DFT results

D022 NbNi₃ was studied in DFT (LDA), where its unit cell volume (Z = 2) equals 93.59 Å³. tetragonal LaMg₄Si₃ in P4/mmm was studied in DFT-r2SCAN, where its unit-cell volume equals 171.1 Å³ and its number of atoms in the cell equals 8. Rb12Th6Se19 in Cm was studied in r2SCAN+rVV10, where its unit cell volume equals 2557 Å³ and its number of atoms in the cell equals 74. Within EAM (force field), TaW6 in C2/m is found to have a cell volume V of 225.3 Å³ and a number of atoms in the cell of 14. Ti4ZnGe7 in I-4m2 was studied in DFT-r2SCAN, where its unit cell volume equals 381.1 Å³, its number of formula units Z equals 2 and its volume per atom equals 15.88 Å³. tetragonal CaPt₂Ga₂ in I4/mmm was studied in DFT-r2SCAN, where its cell volume equals 190.1 Å³ and its number of atoms in the cell equals 10. orthorhombic Ca₃MgF₈ in Immm was studied in PBE0, where its conventional cell volume (Z = 2) equals 352.3 Å³. trigonal K₅BaNb₆O₁₈ in P-3m1 was studied in DFT-r2SCAN, where its volume of the conventional unit cell equals 388.5 Å³ and its number of formula units Z equals 1. Within r2SCAN+rVV10, triclinic C₁₂H₃₂CuF₂N₄O₄ in P-1 is found to have a unit cell volume (55 atoms) of 417.4 Å³ and a volume per atom of 7.590 Å³. trigonal NaLi₂Cu₂S₃ in P-3m1 was studied in r2SCAN+rVV10, where its unit cell volume (8 atoms) equals 135.4 Å³. Within DFT-r2SCAN, Na2Se3 in Pnma is found to have a volume of the conventional unit cell (Z = 4) of 495.4 Å³. cubic Sr₈RuRh₃ in Pm-3m was studied in DFT-r2SCAN, where its unit cell volume equals 385.1 Å³ and its number of atoms in the cell equals 12. Nd3WO6(BO3) in P63 was studied in DFT-r2SCAN, where its cell volume V (Z = 2) equals 363.4 Å³ and its volume per atom equals 12.98 Å³. Within DFT-PBE, tetragonal ZnSnN₂ in P-4m2 is found to have a unit-cell volume (4 atoms) of 55.65 Å³. Within r2SCAN+rVV10, La2Ru2I in P-6m2 is found to have a cell volume (5 atoms) of 143.5 Å³. Within GFN1-xTB (tight binding), Al5NP4 in R3m is found to have a cell volume (hexagonal axes, 30 atoms) of 594.4 Å³. tetragonal Sc₄MgHf in P4/mmm was studied in DFT-r2SCAN, where its cell volume V equals 143.9 Å³ and its number of atoms in the cell equals 6. trigonal Mo₂S₃Se in P3m1 was studied in optB88-vdW, where its cell volume equals 115.2 Å³ and its number of formula units Z equals 1. Within DFT-r2SCAN, cubic VRh₇ in Fm-3m is found to have a unit cell volume (32 atoms) of 434.5 Å³. Within DFT-PBE, tetragonal Ti₃IrN in I4/mcm is found to have a unit cell volume (Z = 4) of 273.2 Å³. Within GFN1-xTB (tight binding), 1T-NbS₂ (remark: doubtful: it relaxed to a cell whose proportions differ from the given one's by over 8%) is found to have a volume of the conventional unit cell of 46.02 Å³ and a number of formula units Z of 1. CsO4Br in F-43m was studied in DFT-PBEsol, where its conventional cell volume equals 535.4 Å³ and its number of formula units Z equals 4. Within DFT-r2SCAN, trigonal Ra₂SiO₄ in P3m1 is found to have a cell volume of 135.6 Å³ and a number of atoms in the cell of 7. orthorhombic BiGe₄Te₅ in Immm was studied in r2SCAN+rVV10, where its unit cell volume (Z = 2) equals 550.8 Å³.